{"compound": "YNiGe2", "space_group": "Amm2", "method": "PET-OMat-S (machine-learned potential)", "formation energy from the elements [eV/atom]": -0.37}